PBEsol+D3(BJ) predicts that cubic Laves phase LuAl<sub>2</sub> has a unit-cell volume of 435.1 Å³ and a number of formula units Z of 8.